DFT results

Ca(OH)2 (P-3m1)
functional: LDA
calculated least direct gap: 4.35 eV

FrCuPuS3 (Cmcm)
functional: r2SCAN+rVV10 shifted to the HSE06 gap
refractive index at long wavelengths: 2.61
electronic permittivity: 6.79
refractive index at 589 nm: 3.42
birefringence at long wavelengths: 0.635
birefringence at 589 nm: 1.957
onset of direct absorption at 1 per μm: 1.72 eV